Calculated properties

Sc2BiSb (space group P4/mmm) | LDA | unit-cell volume (Z = 1) 98.00 Å³
Tl2Cu2Hf3Se8 (space group C2/m) | r2SCAN | unit-cell volume 744.3 Å³ | number of atoms in the cell 30
Ba4Ge2Se4Te3S (space group Pm) | PBEsol | unit cell volume 445.6 Å³ | number of atoms in the cell 14 | volume per atom 31.83 Å³
Ti4AlCNO (space group Imm2) | MACE-MPA-0 (machine-learned potential) | conventional cell volume 371.4 Å³ | number of formula units Z 4
CrMoNi8 (space group P4/m) | TM | unit cell volume (Z = 1) 108.7 Å³
InGa3Sb3As (space group Pmm2) | PBEsol | volume of the conventional unit cell 227.1 Å³ | number of formula units Z 1 | volume per atom 28.38 Å³
V3Ta2NbC6 (space group P-6) | PET-OMAD-S (machine-learned potential) | volume of the unit cell (12 atoms) 131.5 Å³ | volume per atom 10.96 Å³
Li3MgPd2Si2 (space group R3m) | r2SCAN | conventional cell volume (hexagonal axes, 24 atoms) 326.6 Å³ | volume per atom 13.61 Å³